DFT results

[DFT (PBEsol)] CsCl-type LiPd (space group Pm-3m): conventional cell volume = 25.80 Å³, number of atoms in the cell = 2
[DFT (PBEsol)] SrTi2HfO6 (space group P4/mmm): volume of the conventional unit cell (Z = 1) = 113.3 Å³
[DFT (PBEsol)] tetragonal PtNiSi (space group P4/nmm): conventional cell volume = 75.18 Å³, number of formula units Z = 2
[HSEsol] fergusonite lanthanum niobate: conventional cell volume = 322.3 Å³, number of atoms in the cell = 24
[r2SCAN+D4] Ta2BSe2 (space group P-3m1): volume of the unit cell = 90.45 Å³, number of formula units Z = 1, volume per atom = 18.09 Å³
[PET-OMat-S (machine-learned potential)] trigonal ordered Mg0.125Zn0.875S0.75Se0.25 (space group P3m1): volume of the unit cell = 342.2 Å³, number of atoms in the cell = 16, volume per atom = 21.39 Å³
[MACE-MPA-0 (machine-learned potential)] monoclinic Hg3ZrSe2Br6 (space group P21/c): volume of the conventional unit cell = 793.9 Å³, number of formula units Z = 2, volume per atom = 33.08 Å³
[DFT (PBEsol)] alpha-boron (space group R-3m): conventional cell volume (hexagonal axes) = 257.7 Å³, number of atoms in the cell = 36
[DFT-LDA] cubic ScZrRuCo (space group F-43m): conventional cell volume = 244.9 Å³, number of formula units Z = 4, volume per atom = 15.31 Å³
[PET-OMat-S (machine-learned potential)] Pb3SnHgTe5 (space group R3m): unit cell volume (hexagonal axes, 30 atoms) = 1012 Å³, volume per atom = 33.74 Å³
[r2SCAN+rVV10] rhombohedral RbK2Au3As2 (space group R-3m): volume of the conventional unit cell (hexagonal axes) = 654.2 Å³, number of atoms in the cell = 24
[r2SCAN meta-GGA] tetragonal ordered Mg0.25Cd0.25Zn0.5O (space group I-4m2): unit cell volume = 170.7 Å³, number of atoms in the cell = 16, volume per atom = 10.67 Å³